Computed values

Task: estimate the DFT-HSE06 result for CaPdScO₄ (C2/c, monoclinic).
Answer: computed minimum direct band gap 2.24 eV